DFT results

[PBEsol+D3(BJ)] cubic ordered Cd0.75Zn0.25O (P-43m, cubic): conventional cell volume = 116.7 Å³, number of atoms in the cell = 8
[r2SCAN+rVV10] orthorhombic vanadium pentafluoride (P212121, orthorhombic): conventional cell volume (24 atoms) = 299.3 Å³
[r2SCAN] tetragonal Ca2ZnAsN (P4/mmm, tetragonal): conventional cell volume (5 atoms) = 92.40 Å³
[r2SCAN] hexagonal LuAgGa (P-62m, hexagonal): conventional cell volume (9 atoms) = 178.0 Å³
[PBE] rhombohedral TiTaCSi (R3m, rhombohedral): conventional cell volume (hexagonal axes) = 163.8 Å³, number of atoms in the cell = 12, volume per atom = 13.65 Å³
[r2SCAN+rVV10] BaGaAlS4 (P4/nbm): conventional cell volume = 355.5 Å³, number of formula units Z = 2, volume per atom = 25.39 Å³
[PET-OMAD-S (machine-learned potential)] ZrTiO4 (I41/a): conventional cell volume (24 atoms) = 254.2 Å³
[rigid-ion Morse (force field)] tetragonal BST50 (P4/mmm, tetragonal): conventional cell volume (10 atoms) = 124.5 Å³, volume per atom = 12.45 Å³